Simulation summary

According to DFT (r2SCAN), Ba3Al2SnSi [Imm2] has a Re ε_r at 633 nm wavelength of 7.7 and an imaginary part of the relative permittivity at 633 nm of 13.
At the mBEEF level, TaAlAg4 [F-43m] shows a formation energy of 0.52 eV per atom.
According to DFT (r2SCAN), CaAgAu2Ga [I-4m2] has a silver 4d occupation number per atom of 9.8, a DOS-weighted average of E − E_F over occupied Ag 4d states of -4.98 eV, a gold 5d occupation number per atom of 9.7, a DOS-weighted average of E − E_F over occupied Au 5d states of -4.81 eV, a gallium 4s occupation number per atom of 1.6 and a DOS-weighted average of E − E_F over occupied Ga 4s states of -6.09 eV.
According to DFT (r2SCAN), L10 NiCu [P4/mmm] has an averaged Ni self-IFC of 139 N/m and an averaged Cu self-IFC of 151 N/m.
At the r2SCAN+rVV10 level, Sr2HgSb2 [Cmc21] shows a distance to the convex hull of 7 meV/atom, an atomisation energy per atom of 3.01 eV per atom, a crystal density of 6.22 g/cc and a formation energy per atom including spin-orbit coupling of -0.979 eV per atom.
At the r2SCAN+rVV10 level, Cu3Au (111) on top of Sr-terminated SrVO3 (001) shows an interfacial cleavage energy of 1.10 J/m2, an adhesion work (no more than twice the surface energy of the metal) of 1.10 J/m2 and a Young's contact angle of 109 degrees.
According to DFT (r2SCAN), ordered Mg0.125Zn0.875O [F-43m] has an elastic shear modulus of 42 GPa and a Young's modulus E of 115 GPa.
At the DFT (r2SCAN) level, VMo [Cmmm] shows a wavelength at the reflectance minimum of 420 nm and a reflectance at the local minimum of the reflection spectrum of 53 %.
At the DFT (r2SCAN) level, LaCuZnGe2 [I-4m2] shows a crystal density of 7.293 g/cc, an average nearest-neighbour interatomic distance of 2.662 Å, a unit-cell edge length a of 4.263 Å, a lattice constant c of 10.35 Å and an average nearest-neighbor distance at the 4-coordinate Cu site of 2.511 Å.
According to DFT (r2SCAN), V2Mn3Ga [Cmmm] has an unscreened intraband plasma energy of 3.81 eV, a lowest bare plasma energy over all polarisations of 3.67 eV, a lowest plasmon frequency of 15.82 eV, a percentage of solar radiation absorbed by an opaque slab of 48 %, a daylight transmittance of a 10 nm film of 21 % and a spectral extent of optical hyperbolicity of 0.00 eV.
According to r2SCAN+rVV10, C10H6CuN4O4 [P21/c] has a magnetic moment at the Cu site of 0.65 Bohr magnetons.
According to DFT (r2SCAN), MgZrPtAu [F-43m] has a Bader partial charge averaged over Mg sites of 1.61 e, a Bader partial charge averaged over Zr sites of 1.80 e, a Bader partial charge averaged over Pt sites of -1.89 e and a Bader partial charge averaged over Au sites of -1.52 e.